Calculated properties

With HSE06, we obtain for Na2CoC2O6 (space group #2) a maximum absolute site-projected moment within Co spheres of 2.66 μ_B.